Calculations on CaCu3HfTc3O12 (space group R-3) with r²SCAN+U yield a total spin moment per formula unit of 6.0 μB. With PBEsol, we obtain for Ti6Ga2C (space group Fm-3m) a total spin moment per formula unit of 1.88 μB.